Computed values

According to r2SCAN meta-GGA, CGe₂Mn₂Sc₂ in I4/mmm has a states at the Fermi level of 0.44 per eV per atom.

According to r2SCAN meta-GGA, Ca₈RhSn₂ in C2/m has an elastic constant (C46) of 3.6 GPa.

According to r²SCAN+rVV10, Cu2MgGeTe4 in I-42m (at 300 K) has a frequency below which heat is carried in 100 nm grains (50%) of 42 cm-1 and a frequency below which heat is carried in 100 nm grains (90%) of 92 cm-1.

According to r²SCAN+rVV10 and r²SCAN, Sb₂Te₅ in C2/m has an electron Frohlich coupling of 0.523, an electron polaron binding of 7.3 meV, an electron polaron mass of 0.18 m_e, a hole Frohlich coupling of 0.697, a hole polaron binding of 9.9 meV and a hole polaron mass of 0.30 m_e.